At the r2SCAN+rVV10 level, amorphous silicon aluminum boron oxide (Al/(Si+Al+B) = 0.36, B/(Si+Al+B) = 0.12) (remark: a learned potential made the glass) shows a longitudinal speed of sound of 6.17 km/s and a transverse speed of sound of 3.58 km/s.

According to r2SCAN+rVV10, a-SiBON (31.1 at.% Si, 10.4 at.% B, 20.5 at.% O and 38.1 at.% N) (remark: a learned potential made the glass) has a longitudinal speed of sound of 8.50 km/s and a transverse speed of sound of 4.88 km/s.

According to r2SCAN+D3, rhombohedral As2 Li1 Sn2 [R3̄m] has a longitudinal speed of sound of 3.46 km/s, a transverse speed of sound of 1.83 km/s and a Debye temperature of 205 K.

At the optB88-vdW level, cubic B6 Yb1 [Pm3̄m] shows a longitudinal speed of sound of 6.86 km/s, a transverse speed of sound of 3.82 km/s and a Debye temperature of 538 K. When it is measured, the Debye temperature is 265 K.